Calculated properties

According to r2SCAN meta-GGA, intermetallic LaAu2Ga in P63/mmc, no. 194 has a Fermi-level density of states of 0.61 per eV per atom.
At the rev-vdW-DF2 level, ZrTiI5Br in Cm (remark: doubtful: the k-mesh, or the interpolation on it, may be too coarse) shows a highest spin magnetic moment among all atomic sites of 0.652 Bohr magnetons.
At the r2SCAN+U level, α-V2Mn2O7 shows an electron effective mass me* at 11° to [01−1] of 3.5 m₀, an electron effective mass me* at 28° to [1−10] of 9.1 m₀ and an electron effective mass me* at 19° to [111] of 18 m₀.
At the DFT (PBEsol) level, MgPbSeTe in P63mc, no. 186 shows a formation energy of -0.64 eV per atom.